Calculated properties

Ba$_{2}$MgAg$_{6}$Al (R$\bar{3}$m) | DFT-r2SCAN | interband contribution to ε$_{2}$ at 0.5 eV 74 | interband contribution to ε$_{2}$ at 0.75 eV 59 | interband contribution to ε$_{2}$ at 1 eV 34 | interband contribution to ε$_{2}$ at 1.25 eV 25 | interband contribution to ε$_{2}$ at 1.5 eV 20 | interband contribution to ε$_{2}$ at 2 eV 9.3
Cr6C2N (P-31m) | DFT-r2SCAN | modulus of elasticity in shear 130 GPa | Young's modulus of elasticity 309 GPa | negative ratio of transverse to axial strain 0.18 | ρ$_{calc}$ 6.29 g/cm³ | bulk modulus (K) 163 GPa | elastic anisotropy (universal index) 0.02
Cu$_{2}$Au$_{8}$Sn (Cmmm) | DFT-r2SCAN | number of 5p electrons per tin atom in filled states 2.9 | centre of gravity of the occupied Sn 5p states with respect to the Fermi energy -4.57 eV
film of Al$_{3}$Pt on amorphous HfO$_{2}$ | DFT-r2SCAN (remark: a learned potential made the glass) | electrode work function (WF) after interface cleavage 4.14 eV | unrelaxed W$_{sep}$ 2.22 J/m²
Cs$_{6}$OPo$_{2}$ (P$\bar{3}$m1) | DFT-r2SCAN | lowest ω$_{opt}$(Γ) (< 0 if imaginary) 24.26 cm^-1 | ⟨ε$_{∞}$⟩ 4.298 | orientationally averaged refractive index in the long-wavelength limit 2.073
Pd$_{9}$AuSn$_{2}$ (P4/mmm) | DFT-r2SCAN | DOS at the Fermi level (SOC included) 0.72 per eV per atom
interface of Si$_{1-x}$Ge$_{x}$ (x = 0.1875) with Si$_{1-x}$Ge$_{x}$ (x = 0.3125), coherently strained to (001)-oriented Si$_{0.75}$Ge$_{0.25}$ | HSE06+SOC | conduction band lineup (Si$_{0.6875}$Ge$_{0.3125}$ measured from Si$_{0.8125}$Ge$_{0.1875}$) 0.108 eV | valence band lineup (Si$_{0.8125}$Ge$_{0.1875}$ measured from Si$_{0.6875}$Ge$_{0.3125}$) -0.106 eV | theoretical band gap E$_{g}$ of Si$_{0.8125}$Ge$_{0.1875}$ 1.007 eV | theoretical band gap E$_{g}$ of Si$_{0.6875}$Ge$_{0.3125}$ 1.009 eV
Sr2Zn2As3 (C2/m) | r2SCAN+SOC (remark: The undoped crystal's own electrons and holes change the coefficient by 10 μV/K or more up to 10¹⁹ per cm³ at 600 K and up to 10¹⁹ at 900 K, and the second set's often at heavier doping and lower temperature too. Those values hang on the gap, and on giving electrons and holes the same relaxation time. r2SCAN usually makes a gap too narrow. HSE06 gives these bands a gap of 0.65 eV) | electrical conductivity per relaxation time σ/τ of the undoped material at room temperature 0.0040 ×10¹⁸ per Ω m s | electrical conductivity per relaxation time σ/τ of the undoped material at 600 K 0.27 ×10¹⁸ per Ω m s | electrical conductivity per relaxation time σ/τ of the undoped material at 900 K 1.2 ×10¹⁸ per Ω m s
Co$_{2}$Ag$_{2}$Ni (I4mm) | EAM (force field) | volume per atom 13.7 Å^3/atom
Ba$_{8}$CaB$_{6}$N$_{12}$ (Pm$\bar{3}$m) | DFT-r2SCAN | electron effective mass m* 0.58 mₑ
Zn$_{2}$SnGeN$_{4}$ (I$\bar{4}$) | DFT-r2SCAN | formation energy -0.20 eV atom⁻¹
Zr$_{6}$Zn$_{5}$Ga (Immm) | DFT-r2SCAN | formation energy -0.36 eV atom⁻¹
half-Heusler MgPtSb (F-43m) | DFT-r2SCAN | reflectance at 450 nm 27 % | reflectance at 550 nm 15 % | reflectance at 633 nm 54 % | reflectance at 650 nm 60 %
Ni$_{7}$Pt$_{3}$ (C2/m) | DFT-r2SCAN | formation energy -0.09 eV atom⁻¹ [expt.: Pt0.3Ni0.7 (alloy, Fm-3m): formation enthalpy = -7.811 kJ/mol (298 K, solid solution, from solid Pt and Ni)]
K$_{3}$Ag$_{3}$Bi$_{2}$ (R$\bar{3}$m) | DFT-HSE06 | theoretical band gap E$_{g}$ 1.48 eV
BaTi$_{5}$O$_{11}$ (P2$_{1}$/c) | r2SCAN with HSE06 band edges (remark: only lower bounds) | p-type Fermi-level pinning energy relative to the valence band maximum 2.11 eV | depth of the n-type pinning level below E$_{C}$ -0.02 eV
FrPu$_{2}$F$_{8}$ (C2/m) | DFT-r2SCAN | magnetization 0.57 T | electron spin polarisation at ε$_{F}$ 100 %
CaLaNiO$_{4}$ (I4mm) | r2SCAN+U | electric field gradient (EFG) V$_{zz}$ at calcium nuclei -1.98 ×10²¹ V/m² | asymmetry parameter of the electric field gradient at Ca 0.00 | modulus of the calcium nuclear quadrupole coupling e²Qq/h 1.95 MHz | highest pure quadrupole resonance frequency of calcium 0.419 MHz | electric field gradient (EFG) V$_{zz}$ at lanthanum nuclei -11.8 ×10²¹ V/m² | asymmetry parameter of the electric field gradient at La 0.00
Ba2CaAg2CuF14 (C2/c) | r2SCAN+U | number of 4d electrons per silver atom in filled states 8.9 | mean energy of the filled silver 4d states measured from the valence band edge -3.66 eV | number of 5p electrons per barium atom in filled states 6.0 | mean energy of the filled barium 5p states measured from the valence band edge -9.54 eV | number of 3d electrons per copper atom in filled states 9.1 | mean energy of the filled copper 3d states measured from the valence band edge -2.57 eV
Ca7Pd3 (P63mc) | DFT-r2SCAN | interband contribution to ε$_{2}$ at 0.5 eV 65 | interband contribution to ε$_{2}$ at 0.75 eV 45 | interband contribution to ε$_{2}$ at 1 eV 36 | interband contribution to ε$_{2}$ at 1.25 eV 26 | interband contribution to ε$_{2}$ at 1.5 eV 17 | interband contribution to ε$_{2}$ at 2 eV 7.3
RuOsP$_{4}$ (P2/m) | DFT-r2SCAN | energy offset between the first and second valence bands 0.11 eV
HfTi$_{3}$N$_{4}$ (Pm$\bar{3}$m) | PBEsol+SOC | electron-phonon resistivity at 300 K 18.0 μΩ cm
MnAlSi(110) surface (I4mm), 8.5 Å thick film | optPBE-vdW | largest atomic spin magnetic moment 1.960 μB
CoNiCu (I4mm) | rMGGAC (remark: doubtful: the run may have ended in a false, metastable or unconverged electronic or spin state) | net spin moment 0.82 μB per atom